Crystal; Method; Remark; Result
Ti₃B₄(001) [Immm] on top of Bi₂Se₃(0001) [R3̄m]; r²SCAN+rVV10; this method failed a lab check: work of separation; interfacial work of separation 2.18 J/m²
ErSb(100) [Fm3̄m] on top of NiSb(101̄1) [P6₃/mmc]; r²SCAN+rVV10; -; "interfacial work of separation 1.64 J/m²; closest atomic contact across the interface 2.49 angstrom; V_CPD -0.300 eV"
LiO(101̄0) [P6₃/mmc] on top of Cu₂CdGeS₄(010) [Pmn2₁]; r²SCAN+rVV10; -; "interfacial work of separation 0.224 J/m²; closest atomic contact across the interface 2.46 angstrom; interface dipole -0.278 eV"
SrCaSi(001) [Pnma] on top of ZrO₂(111) [Fm3̄m]; r²SCAN+rVV10; -; "interfacial work of separation 1.06 J/m²; closest atomic contact across the interface 2.22 angstrom; interface dipole -1.21 eV"
MoO₂(100) [P4₂/mnm] on top of NdPt₂(111) [Fd3̄m]; r²SCAN+rVV10; -; "interfacial work of separation 2.93 J/m²; closest atomic contact across the interface 2.27 angstrom; V_CPD 2.53 eV"
Zr₅Te₆(101̄0) [P3̄m1] on top of YSF(0001) [P6₃/mmc]; r²SCAN+rVV10; this method failed a lab check: work of separation; interfacial work of separation 0.971 J/m²
Ir(111) [Fm3̄m] on top of Ag₂SiO₃(001) [P2₁2₁2₁]; r²SCAN+rVV10; this method failed a lab check: work of separation; interfacial work of separation 2.02 J/m²
Y₂O₃(110) [Ia3̄] on top of SiC(110) [F4̄3m]; r²SCAN+rVV10; -; "interfacial work of separation 1.99 J/m²; closest atomic contact across the interface 1.69 angstrom; interface dipole -2.94 eV"
NiSb(101̄0) [P6₃/mmc] on top of YNbO₄(010) [C2/c]; r²SCAN+rVV10; this method failed a lab check: work of separation; interfacial work of separation 0.34 J/m²
BN(0001) [P6₃/mmc] on top of ZrS₂(0001) [P3̄m1]; r²SCAN+rVV10; -; "interfacial work of separation 0.314 J/m²; closest atomic contact across the interface 3.29 angstrom; interface dipole -0.282 eV"
NbN(101̄0) [P6̄m2] on top of YGe₃(001) [Cmcm]; r²SCAN+rVV10; -; "interfacial work of separation 1.30 J/m²; closest atomic contact across the interface 2.02 angstrom; V_CPD 1.55 eV"
Fm-3m CaS(100) on F-43m SiGe(110), fit 2; r²SCAN+rVV10; -; "interfacial work of separation 0.548 J/m²; closest atomic contact across the interface 2.37 angstrom; interface dipole -2.13 eV"